DFT results

Q: What does r²SCAN+SOC give for TaIBr₃ (#71)?
A: The valence-band spin splitting is 0.00 meV, the spin-splitting parameter α of the valence band is 0.00 eV Å, the conduction band spin-splitting energy is 0.00 meV and the CB spin-splitting coefficient α is 0.00 eV Å.

Task: estimate the r²SCAN+SOC result for Sr3(BO3)As (P63/mmc).
Answer: valence-band spin splitting 0.00 meV, spin-splitting parameter α of the valence band 0.00 eV Å, conduction band spin-splitting energy 0.00 meV and CB spin-splitting coefficient α 0.00 eV Å

Q: What does r²SCAN+SOC give for Cs₂Pt₃S₄ (#69)?
A: The valence-band spin splitting is 0.00 meV, the spin-splitting parameter α of the valence band is 0.00 eV Å, the conduction band spin-splitting energy is 0.00 meV and the CB spin-splitting coefficient α is 0.00 eV Å.

Q: What does r²SCAN+SOC give for W₂TeSe₃ (#156)?
A: The valence-band spin splitting is 0.00 meV, the spin-splitting parameter α of the valence band is 0.11 eV Å and the conduction band spin-splitting energy is 31 meV.